First-principles data

Hf-Ni-Al compound Hf₃NiAl₈ [C2/m] by r2SCAN meta-GGA → unit cell volume 388.8 Å³, number of formula units Z 2
CaCO3 [C2/m] by HSE06 hybrid DFT → volume of the conventional unit cell (20 atoms) 240.3 Å³
α-WB [I41/amd] by BEEF-vdW → cell volume 168.0 Å³, number of atoms in the cell 16, volume per atom 10.50 Å³
radium manganese ruthenium oxide (Ra₃Mn₂RuO₉) [R3m] by r2SCAN+U → unit cell volume (hexagonal axes) 632.2 Å³, number of formula units Z 3
Cu2InAlSe4 [I-4] by SevenNet-l3i5+D3(BJ) (machine-learned potential) → cell volume 365.4 Å³, number of formula units Z 2
RuBC [P6₃mc] by DFT (PBE) → unit-cell volume (6 atoms) 51.95 Å³, volume per atom 8.659 Å³
Cd₂Mg₂TeS₃ [Cm] by MACE-MPA-0+D3(BJ) (machine-learned potential) → volume of the conventional unit cell 419.1 Å³, number of formula units Z 2
MoAu3Te4 [P-43m] by mBEEF → cell volume (8 atoms) 245.4 Å³